Computed values

La2(CN2)F4 [R-3m] by r²SCAN -> unit-cell volume (hexagonal axes, Z = 3) 397.7 Å³
C11b WSi2 by PBE -> unit cell volume 82.06 Å³, number of atoms in the cell 6, volume per atom 13.68 Å³
AuCu2Zn [I-4m2] by r²SCAN+rVV10 -> unit cell volume 106.7 Å³, number of formula units Z 2
CsLaTe4 [P4/nbm] by r²SCANh -> unit cell volume (Z = 2) 481.6 Å³
Ca3AgAu2PSb2 [Pm] by PBEsol -> cell volume (Z = 1) 197.9 Å³
BaB2S [P4/mmm] by r²SCAN+rVV10 -> cell volume 671.8 Å³, number of atoms in the cell 36
Cs2RbI3 [P-3m1] by HSEsol -> unit cell volume (6 atoms) 268.8 Å³
Sn2CdBi2 [I4/mmm] by r²SCAN -> unit cell volume 302.6 Å³, number of atoms in the cell 10
RbLiTb2S4 [Cmcm] by r²SCAN -> conventional cell volume 772.5 Å³, number of formula units Z 4
ordered Mg0.5Zn0.25Cd0.25Te [Pm] by r²SCAN -> unit cell volume 262.6 Å³, number of atoms in the cell 8, volume per atom 32.82 Å³
HfMn2SiC [Cmcm] by r²SCAN -> unit-cell volume (20 atoms) 252.0 Å³
KInC2O6 [R-3] by PBEsol -> conventional cell volume (hexagonal axes, 30 atoms) 395.6 Å³